Simulation summary

When the (0 0 1) Cd4(OH)S3Br surface (space group P21/m) is calculated with r2SCAN+rVV10, the surface semi-local DFT ionization potential (IP) is 7.03 eV and the depth of the conduction band minimum below the vacuum level in semilocal DFT is 5.32 eV.